{"compound": "MgZrN2", "space_group": "I41/amd", "system": "S_{N} defect, in the growth that favours it most", "method": "r2SCAN with HSE06 band edges", "midgap formation energy [eV]": 1.34}
{"compound": "Be5Te3Se2", "space_group": "I-4m2", "system": "Be vacancy, site 2a at 0 0 0, in the growth that favours it most", "method": "r2SCAN with HSE06 band edges", "remark": "further charges may be stable", "midgap formation energy [eV]": 0.62}
{"compound": "GeSi3", "space_group": "P-4m2", "system": "B_{Ge} defect, in the growth that favours it most", "method": "r2SCAN with HSE06 band edges", "midgap formation energy [eV]": 0.66}
{"compound": "CuHg2AlSe4", "space_group": "I-4", "system": "H_{i} defect, in the growth that favours it most", "method": "r2SCAN+rVV10 with HSE06 band edges", "midgap formation energy [eV]": 1.22}
{"compound": "SiS2-type BeCl2", "system": "H_{i} defect, in the growth that favours it most", "method": "r2SCAN+rVV10 with HSE06 band edges", "remark": "further charges may be stable", "midgap formation energy [eV]": 2.86}
{"compound": "Bi2Si2O7", "space_group": "C2/m", "system": "Bi_{i} defect, in the growth that favours it most", "method": "r2SCAN with HSE06 band edges", "remark": "further charges may be stable", "midgap formation energy [eV]": 2.02}
{"compound": "BaP3", "space_group": "C2/m", "system": "As_{P} defect, site 8j at 0.08 0.27 0.71, in the growth that favours it most", "method": "r2SCAN+rVV10 with HSE06 band edges", "midgap formation energy [eV]": 0.09}
{"compound": "NdBi2O4Br", "space_group": "P4/mmm", "system": "Pb_{Bi} defect, in the growth that favours it most", "method": "r2SCAN with HSE06 band edges", "midgap formation energy [eV]": 0.36}